Simulation summary

Crystal & Space group & Method & Volume of the conventional unit cell [Å³] & Number of formula units Z \\
\hline
Cd4ZnSe2S3 & P1, triclinic & PET-OMat-S (machine-learned potential) & 262.2 & 1 \\